DFT results

When the (001) surface of Sr3FeRhO7 (I4mm) (ending in O over Sr) is calculated with DFT-r2SCAN, the vacuum work function is 2.76 eV.
We ran HSE12 on the (10-10) surface plane of YGa3Al2 intermetallic (P-3m1) (film thickness 3.9 Å) and found that its vacuum work function is 4.32 eV.
We ran DFT-r2SCAN on ordered CoGa0.5Al0.5(111) surface (Fm-3m) (outermost layer a half-occupied layer of Co, subsurface Al) and found that its vacuum work function is 4.48 eV.
We ran DFT-r2SCAN on the (121) surface plane of scandium manganese germanide Sc3Mn4Ge4 (Immm) and found that its vacuum work function is 4.11 eV.
We ran DFT-r2SCAN on the (210) surface plane of W3Al intermetallic (Fm-3m) and found that its vacuum work function is 4.09 eV.
When the (221) surface plane of TiRe intermetallic (Pm-3m) is calculated with DFT-r2SCAN, the vacuum work function is 4.21 eV.
When the (10-10) surface plane of Ni3Cu intermetallic (P-6m2) (outermost layer Ni, subsurface 2 Ni) is calculated with DFT-r2SCAN, the vacuum work function is 4.69 eV.
When the (110) surface of Co3CuN (Pm-3m) (ending in CoCuN over 2 Co) is calculated with DFT-r2SCAN, the vacuum work function is 4.43 eV.